First-principles data

Cs$_{3}$BiF [P2$_{1}$/c] by r2SCAN+rVV10 -> unit cell volume (Z = 4) 830.8 Å³
HfSi$_{7}$C$_{8}$ [P3m1] by PET-MAD-S 1.6 (machine-learned potential) -> cell volume V (16 atoms) 176.4 Å³
BaSm2CoO5 [Immm] by r2SCAN+U -> unit-cell volume (Z = 2) 261.5 Å³, volume per atom 14.53 Å³
InGa$_{3}$Al$_{4}$N$_{8}$ [R3m] by DFT-r2SCAN -> conventional cell volume (hexagonal axes, 48 atoms) 547.2 Å³, volume per atom 11.40 Å³
GaAlAsP [I2$_{1}$2$_{1}$2$_{1}$] by DFT-HSE06 -> conventional cell volume (16 atoms) 346.2 Å³
Ag$_{16}$Hg$_{7}$AlRuSi$_{7}$O$_{32}$ [Cmm2] by DFT-r2SCAN -> unit cell volume 1827 Å³, number of formula units Z 2
Mg$_{2}$CdO$_{3}$ [Immm] by DFT-HSE06 -> unit cell volume 128.6 Å³, number of formula units Z 2
brown phase BaNd$_{2}$CuO$_{5}$ by r2SCAN+D4 -> cell volume 261.2 Å³, number of atoms in the cell 18
BaCa3Sr2Fe2O12 [P-4] by DFT-r2SCAN -> unit cell volume 270.3 Å³, number of formula units Z 1, volume per atom 13.51 Å³
cubic uranous oxide by revTPSS -> unit-cell volume (12 atoms) 156.0 Å³
Sc4NiPt2Pd [R-3m] by mBEEF -> unit cell volume (hexagonal axes) 413.8 Å³, number of atoms in the cell 24, volume per atom 17.24 Å³
MnCoPdCu [Pmm2] by MACE-MPA-0 (machine-learned potential) -> cell volume V 52.96 Å³, number of formula units Z 1
CeRhGe$_{3}$ [I4mm] by DFT-r2SCAN -> unit-cell volume 195.0 Å³, number of formula units Z 2
Nb$_{2}$FeAl$_{3}$ [R$\bar{3}$m] by DFT-r2SCAN -> volume of the conventional unit cell (hexagonal axes) 272.3 Å³, number of atoms in the cell 18
BaMg$_{2}$N$_{2}$O$_{8}$ [P$\bar{3}$] by vdW-DF3-opt2 -> volume of the conventional unit cell 176.3 Å³, number of atoms in the cell 13
Co$_{2}$MnFe [P4/mmm] by MEAM (force field) -> volume of the conventional unit cell (Z = 1) 46.08 Å³
HfTaCN [Pmn2$_{1}$] by PET-OMAD-S (machine-learned potential) -> unit cell volume 92.39 Å³, number of formula units Z 2
BiSb$_{3}$Se$_{3}$ [R$\bar{3}$m] by r2SCAN+D3(BJ) -> unit cell volume (hexagonal axes, Z = 6) 1218 Å³
Hf$_{4}$TiW [Amm2] by DFT-PBEsol -> unit cell volume (Z = 2) 236.6 Å³, volume per atom 19.71 Å³
CuPt-ordered GaP$_{0.5}$As$_{0.5}$ by DFT-PBE -> conventional cell volume (hexagonal axes) 266.9 Å³, number of atoms in the cell 12
MoSn3S7Te [P3m1] by r2SCAN+rVV10 -> unit cell volume 274.1 Å³, number of atoms in the cell 12, volume per atom 22.85 Å³
YNi$_{2}$Ge$_{2}$ [P4/nmm] by SOGGA11 -> unit cell volume 169.9 Å³, number of atoms in the cell 10
Co$_{3}$Ni$_{2}$Pd$_{2}$ [C2/m] by DFT-r2SCAN -> unit cell volume 170.7 Å³, number of formula units Z 2, volume per atom 12.19 Å³
lead(II) tellurite [P2$_{1}$/m] by r2SCAN+rVV10 -> volume of the conventional unit cell (Z = 2) 168.2 Å³, volume per atom 16.82 Å³
iron trigallide [P4$_{2}$/mnm] by PET-OMATPES (a learned potential that was trained on r2SCAN), at its own relaxed structure and not DFT's -> unit cell volume 248.0 Å³, number of atoms in the cell 16
double perovskite MgLa$_{2}$RhO$_{6}$ by PET-OMat-S (machine-learned potential) -> unit cell volume (20 atoms) 251.7 Å³
LiFeS2 [C2/m] by DFT-PBEsol (remark: not the ground state) -> volume of the unit cell 111.8 Å³, number of formula units Z 2, volume per atom 13.97 Å³
Rb4Fe3F13 [P2/m] by r2SCAN+U -> unit cell volume 327.2 Å³, number of atoms in the cell 20, volume per atom 16.36 Å³
CoAuInSb [P$\bar{1}$] by DFT-r2SCAN -> volume of the conventional unit cell 314.9 Å³, number of atoms in the cell 16
Th3P4-type La$_{3}$Te$_{4}$ by DFT-r2SCAN -> volume of the unit cell (Z = 4) 916.7 Å³
Ir$_{2}$Rh$_{3}$Ag [P3m1] by DFT-r2SCAN -> cell volume 87.15 Å³, number of formula units Z 1
RhScAl$_{2}$S$_{6}$ [R$\bar{3}$] by DFT-HSE06 -> volume of the conventional unit cell (hexagonal axes, 30 atoms) 553.5 Å³